Calculated properties

We ran r2SCAN+U shifted to the HSE06 gap on CaCl6KU (P-31c) and found that its real part of the refractive index at 589 nm with the electric field perpendicular to c is 1.69 and its index of refraction along c at a wavelength of 589 nm is 1.66.
When As3Mg4NaO12 (I-42d) is calculated with r2SCAN shifted to the HSE06 gap, the real part of the refractive index at 589 nm with the electric field perpendicular to c is 1.73 and the index of refraction along c at a wavelength of 589 nm is 1.69.
When titanium(III) oxyfluoride (P4_12_12) is calculated with r2SCAN+U shifted to the HSE06 gap, the real part of the refractive index at 589 nm with the electric field perpendicular to c is 1.97 and the index of refraction along c at a wavelength of 589 nm is 1.93.
When F5O2Rb3 (Cc) is calculated with r2SCAN shifted to the HSE06 gap, the refractive index at 14° from [001] at a wavelength of 589 nm is 1.38, the refractive index n at 32° from [100] (λ = 589 nm) is 1.41 and the refractive index for 589 nm light polarised parallel to the b-axis is 1.58.
When C2H8N4O4S2 (P-1) is calculated with r2SCAN+rVV10 shifted to the HSE06 gap, the n (λ = 589 nm, E nearly ⊥ ab) is 1.56, the refractive index n at 43° from [100] (λ = 589 nm) is 1.80 and the n (λ = 589 nm, E at 45° to b) is 1.89.
When O6PuSr3 (R-3) is calculated with r2SCAN shifted to the HSE06 gap, the real part of the refractive index at 589 nm with the electric field perpendicular to c is 1.96 and the index of refraction along c at a wavelength of 589 nm is 1.92.
When Ba2BrLuO3 (P4/nmm) is calculated with r2SCAN shifted to the HSE06 gap, the real part of the refractive index at 589 nm with the electric field perpendicular to c is 1.92 and the index of refraction along c at a wavelength of 589 nm is 1.96.
When CaLa2ThN4 (I4/mmm) is calculated with r2SCAN shifted to the HSE06 gap+SOC, the real part of the refractive index at 589 nm with the electric field perpendicular to c is 3.02 and the index of refraction along c at a wavelength of 589 nm is 2.99.
When C10H13BiI2O2 (C2/c) is calculated with r2SCAN shifted to the HSE06 gap+SOC, the refractive index n at 42° from [100] (λ = 589 nm) is 1.92, the refractive index for 589 nm light polarised parallel to the b-axis is 2.00 and the refractive index at 16° from [001] at a wavelength of 589 nm is 2.34.
Measurements on AsHMn2O5 (Pnnm) find a refractive index of 1.715 (eveite, at 589 nm, orthorhombic crystal). When eveite (AsHMn2O5) is calculated with r2SCAN+U shifted to the HSE06 gap, the n (E ∥ a, λ = 589 nm) is 1.74, the refractive index for 589 nm light polarised parallel to the b-axis is 1.76 and the index of refraction along c at a wavelength of 589 nm is 1.75.
When C20H10F6 (C2/c) is calculated with r2SCAN+rVV10 shifted to the HSE06 gap, the refractive index n at 54° from [100] (λ = 589 nm) is 1.51, the refractive index for 589 nm light polarised parallel to the b-axis is 2.04 and the refractive index at 25° from [001] at a wavelength of 589 nm is 2.33.
We ran r2SCAN+rVV10 shifted to the HSE06 gap on C7H4ONBr (P2_1) and found that its refractive index n at 24° from [100] (λ = 589 nm) is 1.58, its refractive index for 589 nm light polarised parallel to the b-axis is 2.09 and its refractive index at 31° from [001] at a wavelength of 589 nm is 2.24.